Computed values

ScAlO3 (space group Pnma) by r2SCAN meta-GGA → total magnetic moment 0.00 μB per formula unit
Mg2Co12P7 (space group P-6) by r2SCAN meta-GGA → total magnetic moment 4.01 μB per formula unit
SrFe2S4 (space group I4/m) by DFT (PBEsol) → total magnetic moment 0.00 μB per formula unit
Ta4ReNi4Os (space group P4mm) by DFT (PBE) → total magnetic moment 0.00 μB per formula unit
Ba2ZrTiO6 (space group Fm-3m) by DFT (PBEsol) → total magnetic moment 0.00 μB per formula unit
MnFePtAl (space group F-43m) by HSE06 hybrid DFT → total magnetic moment 6.39 μB per formula unit
Hf2MoTiO8 (space group P-42m) by DFT (PBEsol) (remark: doubtful; another spin order may be lower) → total magnetic moment 2.00 μB per formula unit
La2SbI2 (space group R-3m) by rev-vdW-DF2 → total magnetic moment 0.00 μB per formula unit
CdTiMoO6 (space group P3) by r²SCANh → total magnetic moment 0.00 μB per formula unit
Y6PdBi2 (space group P-62m) by r²SCAN+rVV10 → total magnetic moment 4.47 μB per formula unit
Ca4Ni3C5 (space group C2/m) by r2SCAN meta-GGA → total magnetic moment 0.00 μB per formula unit
CsYZnTe2S (space group Cmcm) by r2SCAN meta-GGA → total magnetic moment 0.00 μB per formula unit
half-Heusler MnCoTe by TPSS → total magnetic moment 4.00 μB per formula unit
TaMoC2 (space group P4/mmm) by r2SCAN meta-GGA → total magnetic moment 0.00 μB per formula unit
Zr5Co2Ge (space group I4/mcm) by r2SCAN meta-GGA → total magnetic moment 0.00 μB per formula unit
Mn4FeIr3 (space group I4/mmm) by optB88-vdW (remark: another spin order may be lower) → total magnetic moment 14.78 μB per formula unit